Sc₂Hf₂Ag (I4/mmm) was studied in DFT (r2SCAN), where its E_hull equals 54 meV/atom, its E_coh equals 4.79 eV atom⁻¹, its Fermi-level density of states equals 0.96 per eV per atom, its bare Sommerfeld coefficient equals 11.25 mJ/(mol K²), its density ρ equals 8.43 g/cc and its formation energy with SOC equals -0.067 eV atom⁻¹.